Simulation summary

orthorhombic NiGe2(001) surface (Cmce, No. 64), terminated by a half-occupied layer of Ge, with Ge beneath; r2SCAN; azimuthally averaged tensile surface stress -0.3 N/m
CaRuZn (Imma), (001) surface, ending in half a plane of Zn over Ca; r2SCAN; azimuthally averaged tensile surface stress 1.6 N/m
chalcopyrite CuTlS2(110) surface (I-42d, No. 122), S-terminated, with TlCu beneath; r2SCAN; azimuthally averaged tensile surface stress 0.0 N/m
Mo5Al22 (Fdd2), (100) surface, ending in MoAl2 (out of MoAl5) over Al (out of MoAl2), Al (out of MoAl5), half a plane of Al, Al, Mo (out of MoAl), Al, Al (out of MoAl), half a plane of Al, MoAl4 (out of MoAl5), MoAl (out of MoAl2), 3 Al (out of MoAl5) and 2 Al; r2SCAN; azimuthally averaged tensile surface stress 3.5 N/m
rhombohedral Cd4SeS3(11-20) surface (R3m, No. 160), Cd4SeS3-terminated, with Cd4SeS3 beneath; r²SCAN+rVV10; azimuthally averaged tensile surface stress 0.2 N/m
triclinic Ho2ZnS2O14Te2(010) surface (P-1, No. 2), O-terminated, with O and OTe beneath; r2SCAN (remark: 4f levels left out); azimuthally averaged tensile surface stress 0.3 N/m
triclinic Al2Fe3Si3(001) surface (P-1, No. 2), Si-terminated, with Fe beneath; r2SCAN; azimuthally averaged tensile surface stress 1.2 N/m
orthorhombic ZnNi3La3(001) surface (Cmcm, No. 63), terminated by a half-occupied layer of LaNi, with La beneath; r2SCAN; azimuthally averaged tensile surface stress 0.5 N/m
orthorhombic CdMgTe2(110) surface (Pmc21, No. 26), CdMgTe2-terminated, with CdMgTe2 beneath; r²SCAN+rVV10; azimuthally averaged tensile surface stress 0.2 N/m
monoclinic W5V2(31-1) surface (C2/m, No. 12), W5V2-terminated, with W5V2 beneath; r2SCAN; azimuthally averaged tensile surface stress 4.5 N/m
cubic InBa3O(100) surface (Pm-3m, No. 221), terminated by a half-occupied layer of Ba2O, with BaIn beneath; r²SCAN+rVV10; azimuthally averaged tensile surface stress 0.8 N/m
tetragonal Nb2La3N5Se2(101) surface (I4/mmm, No. 139), terminated by a half-occupied layer of La, with N beneath; r2SCAN; azimuthally averaged tensile surface stress 0.9 N/m
tau-boride AlNi20B14(100) surface, B-terminated, with 4 B beneath; r2SCAN; azimuthally averaged tensile surface stress 4.2 N/m
rock-salt ScAs (Fm-3m), (100) surface, ending in ScAs over ScAs; r2SCAN; azimuthally averaged tensile surface stress 1.7 N/m
orthorhombic CrCe2N3(001) surface (Immm, No. 71), N-terminated, with Ce beneath; r2SCAN; azimuthally averaged tensile surface stress 4.6 N/m
monoclinic Bi3PS3(001) surface (P21/m, No. 11), S-terminated, with Bi2P beneath; r²SCAN+rVV10; azimuthally averaged tensile surface stress 0.0 N/m
monoclinic Mo3Dy2Si4(100) surface (P21/c, No. 14), Si-terminated, with Dy beneath; r2SCAN; azimuthally averaged tensile surface stress 2.4 N/m
tetragonal Pt2HfCa(001) surface (P4/mmm, No. 123), terminated by a half-occupied layer of Ca, with Pt beneath; r2SCAN; azimuthally averaged tensile surface stress 1.3 N/m
monoclinic Zr8ON2(001) surface (C2/m, No. 12), terminated by a half-occupied layer of O, with Zr4N beneath; r2SCAN; azimuthally averaged tensile surface stress 1.8 N/m
orthorhombic PdTiSi(210) surface (Pnma, No. 62), Si-terminated, with Ti beneath; r2SCAN; azimuthally averaged tensile surface stress 1.8 N/m
trigonal Ti3FeS6(11-20) surface (P-31c, No. 163), terminated by S (out of 3 S), with 2 S (out of 3 S), FeTi3, 3 S, 3 S and FeTi3 beneath; r2SCAN; azimuthally averaged tensile surface stress 0.4 N/m
monoclinic Rb2GeS3(001) surface (C2/m, No. 12), S-terminated, with Rb beneath; r²SCAN+rVV10; azimuthally averaged tensile surface stress 0.3 N/m
CuMnFeS4 (P4122), (110) surface, ending in half a plane of Cu over Mn2Fe2S8; r2SCAN; azimuthally averaged tensile surface stress 1.3 N/m
tetragonal PaC2(101) surface (I4/mmm, No. 139), terminated by a half-occupied layer of Pa, with C beneath; r2SCAN; azimuthally averaged tensile surface stress -0.5 N/m